{"compound": "monoclinic MnNb(PO4)2", "space_group": "#11", "method": "r2SCAN+U", "effective density of valence states at 300 K [per cm³]": 4.4e+20, "distance to the next valence band of its spin [eV]": 0.00, "distance to the valence top of the other spin [eV]": 1.42}
{"compound": "tetragonal KAgCoBr4", "space_group": "#82", "method": "r2SCAN+U+rVV10", "effective density of valence states at 300 K [per cm³]": 7.4e+19, "distance to the next valence band of its spin [eV]": 0.35, "distance to the valence top of the other spin [eV]": 0.03}
{"compound": "K3MnCr2S6", "space_group": "C2/m", "method": "r2SCAN meta-GGA", "effective density of valence states at 300 K [per cm³]": 1.6e+20, "distance to the next valence band of its spin [eV]": 0.68, "distance to the valence top of the other spin [eV]": 0.87}
{"compound": "triclinic C10H10Br6CuN2", "space_group": "#2", "method": "r2SCAN+rVV10", "effective density of valence states at 300 K [per cm³]": 2.4e+20, "distance to the next valence band of its spin [eV]": 0.00, "distance to the valence top of the other spin [eV]": 0.06}
{"compound": "triclinic Na2LiMnBr6", "space_group": "#1", "method": "r2SCAN+U+rVV10", "effective density of valence states at 300 K [per cm³]": 6.8e+19, "distance to the next valence band of its spin [eV]": 0.25, "distance to the valence top of the other spin [eV]": 0.33}
{"compound": "monoclinic CaLa2RuO6", "space_group": "#14", "method": "r2SCAN meta-GGA", "effective density of valence states at 300 K [per cm³]": 4.2e+20, "distance to the next valence band of its spin [eV]": 0.00, "distance to the valence top of the other spin [eV]": 0.60}
{"compound": "monoclinic CuN4H12I4", "space_group": "#12", "method": "r2SCAN+rVV10", "effective density of valence states at 300 K [per cm³]": 9e+19, "distance to the next valence band of its spin [eV]": 0.15, "distance to the valence top of the other spin [eV]": 0.05}
{"compound": "monoclinic NiSb2F8·6H2O", "space_group": "#14", "method": "r2SCAN+U+rVV10", "effective density of valence states at 300 K [per cm³]": 5.8e+20, "distance to the next valence band of its spin [eV]": 0.00, "distance to the valence top of the other spin [eV]": 0.13}